Calculated properties

GeSe in P21/m, monoclinic was studied in optB86b-vdW, where its volume of the conventional unit cell (16 atoms) equals 376.6 Å³.